At the BEEF-vdW level, RbCaF3 (space group Pm-3m) shows a c33 of 91.8 GPa, a c44 of 21.6 GPa and a c66 of 21.6 GPa.
According to r2SCAN, PtAg2Au9 (space group P4/mmm, tetragonal) (remark: metallic, and in good metals electrons carry most of the heat) has a bulk/shear modulus ratio of 5.69, a compressional wave velocity of 3.27 km s⁻¹, a v_t of 1.23 km s⁻¹, an average sound speed v_avg of 1.40 km s⁻¹, a Debye temperature T_D of 161 K and a minimal lattice thermal conductivity (k_min) of 0.48 W/m-K.